Computed values

LiNiO2 in P21/c
functional: BEEF-vdW
highest spin magnetic moment among all atomic sites: 0.735 μ_B

MgCo6P4 in P-6m2
functional: r²SCAN
volumetric mass density: 6.79 g cm⁻³
decomposition energy (negative if stable): -7 meV atom⁻¹
cohesive energy per atom: 4.50 eV/atom
DOS(EF): 0.40 per eV per atom

cubic Fr2LiCeBr6 in Fm-3m
functional: r2SCAN+U
me*: 46.00 m0

orthorhombic CaAgZn in Pnma
functional: r²SCAN
calculated band gap: 0.00 eV

monoclinic ordered Cs0.5Rb0.25K0.25CdSb in C2/m
functional: r²SCAN
remark: doubtful: it includes the strain energy of another functional's geometry
E_f: -0.52 eV/atom

hexagonal Zr4AuInN2 in P-6m2
functional: r²SCAN
plasma frequency: 3.42 eV
RMS Fermi velocity: 4.37 ×10⁵ m/s
ρλ: 19.8 ×10⁻¹⁶ Ω m²
lowest plasma frequency ωp: 2.26 eV
ωp,max: 3.87 eV
ρ × λ (best axis): 15.8 ×10⁻¹⁶ Ω m²

triclinic C14H11NO2S in P-1
functional: r2SCAN+rVV10
Vzz(N): 7.54 ×10²¹ V/m²
N-site field-gradient asymmetry parameter: 0.73
magnitude of CQ(N): 3.73 MHz
highest NQR transition frequency for N: 3.48 MHz
Vzz(S): 3.78 ×10²¹ V/m²
S-site field-gradient asymmetry parameter: 0.22

orthorhombic ScC in Pnma
functional: r²SCAN
magnetic moment: 0.00 Bohr magnetons per atom

MgRhSi in P4/nmm
functional: r²SCAN
reflectance at 450 nm: 47 %
reflectance at 550 nm: 48 %
reflectance at 633 nm: 52 %
reflectance at 650 nm: 52 %

triclinic AgPdCl2F4 in P-1
functional: r²SCAN
magnetization: 0.091 T
spin polarization ratio at the Fermi level: -84 %

Be4Si2O7(OH)2 in Cmc21
functional: r²SCAN
compression modulus: 75 GPa
expt.: bulk modulus = 70 GPa (bertrandite, single crystal, isothermal, static compression)

tetragonal AuFeI4 in I-4
functional: r²SCAN
remark: not the ground state
volumetric mass density: 5.383 g cm⁻³
mean NN distance: 2.599 Å
lattice constant a: 6.315 Å
length of lattice vector c: 11.77 Å
mean Au-site bond distance (CN = 4): 2.781 Å

monoclinic Ag2HgSiTeSe3 in Cm
functional: r2SCAN+rVV10
band center ε_5s − E_VBM of occupied Te states: -11.40 eV
tellurium 5p occupation number per atom: 4.5
band center ε_5p − E_VBM of occupied Te states: -2.75 eV
selenium 4p occupation number per atom: 4.7
band center ε_4p − E_VBM of occupied Se states: -3.22 eV

orthorhombic Mg30MnFeO32 in Pmmm, for T = 300 K
functional: r2SCAN+U
Λ_median of heat-carrying phonons: 200 nm
median vg (heat carriers): 6.1 km/s
median heat-carrier lifetime: 35 ps

rhombohedral Ga2NAs in R3m, P = 12 GPa
functional: GGA-PBEsol
electronic DOS in a window of about ±0.2 eV centered on the Fermi energy: 0.154 states/eV per atom
average Fermi velocity: 4.555 10⁵ m/s
Drude ħω_p (c-axis component): 2.196 eV
(ρλ)_avg over directions: 32.73 10⁻¹⁶ Ω m²
(ρλ)_ab: 27.64 10⁻¹⁶ Ω m²
out-of-plane (c-axis) ρλ product: 51.76 10⁻¹⁶ Ω m²

CuAlTe2(110) [I-42d] on an InP(110) [F-43m] substrate
functional: r2SCAN+rVV10
remark: this method missed its lab check
conduction band offset (CuAlTe2 relative to InP): 1.20 eV

orthorhombic ordered Na2AgAs0.5P0.5 in Amm2
functional: r²SCAN
Vzz(P): -2.14 ×10²¹ V/m²
P-site field-gradient asymmetry parameter: 0.05

(40-1) monoclinic MgGa4O7 surface in C2/c, outermost layer MgGa4O7, subsurface MgGa4O7
functional: r²SCAN
offset of occupied surface levels above the VB edge: 1.28 eV
half the trace of the surface stress tensor (tensile positive): -0.2 N/m

CdHgS2 in C2, +2.4% biaxial strain in the (010) plane, other dimensions held
functional: r²SCAN
remark: doubtful: two programs disagree under PBEsol
smallest first-neighbour distance of sulfur: 2.402 Å

Mg14NiAlO16 in P4/mmm
functional: r2SCAN+U
ΔE_hull: 90 meV atom⁻¹
volumetric mass density: 3.81 g cm⁻³

(010) monoclinic CuHg2NiO4 surface in P2/c
functional: r²SCAN
E_surf: 0.47 J m⁻²

h-BN, complex formed by a Be atom occupying a B lattice site and an Al atom occupying a B lattice site
functional: PBE0
association energy (isolated defects minus complex) for Al_B^{×} + Be_B^{×} ⇌ (Al_B-Be_B)^{×}: 0.61 eV
association energy (isolated defects minus complex) for Al_B^{×} + Be_B′ ⇌ (Al_B-Be_B)′: 0.04 eV

monoclinic RaP3 in C2/m
functional: r2SCAN+rVV10
phosphorus 3p occupation number per atom: 3.8
band center ε_3p − E_VBM of occupied P states: -3.27 eV

glassy Si0.8B0.2OxNy (N/(N+O) = 0.29)
functional: r2SCAN+rVV10
remark: a learned potential made the glass
isochoric specific heat capacity from harmonic phonons at 500 K: 1.01 J/g·K
isochoric specific heat capacity from harmonic phonons at 600 K: 1.08 J/g·K